Simulation summary

compound & symmetry & theory & result \\
\hline
Ni5CoRh4 & C2/m & PBEsol & unit cell volume (20 atoms) 235.5 Å³ \\
SnPd2Ba & R-3m & AM05 & unit cell volume (hexagonal axes) 304.8 Å³; number of atoms in the cell 12 \\
AuRb4I2Cl & P2/m & HSE06 & unit cell volume (Z = 1) 369.3 Å³; volume per atom 46.16 Å³ \\
SnHgCu2Te4 & Fmm2 & PBEsol & cell volume V (32 atoms) 943.2 Å³ \\
MnCrO4 & Cmcm & r²SCAN+U & conventional cell volume 303.8 Å³; number of formula units Z 4 \\
CaF2 & Pnma & LDA & unit cell volume 138.1 Å³; number of formula units Z 4 \\
SrPd2SnP & I4mm & HSE06 & volume of the unit cell (Z = 2) 205.5 Å³ \\
L10 NiFe & P4/mmm & PBEsol & conventional cell volume (Z = 1) 21.51 Å³ \\